Crystal; Method; Electrons' conductivity mass on HSE06's bands [mₑ]
zinc-blende indium(III) phosphide; a thermal average over PBEsol's bands (fitted to HSE06's); 0.104